When Mn3CoP4 (Pm) is calculated with r2SCAN, the largest sphere-integrated spin magnetic moment is 2.36 μ_B.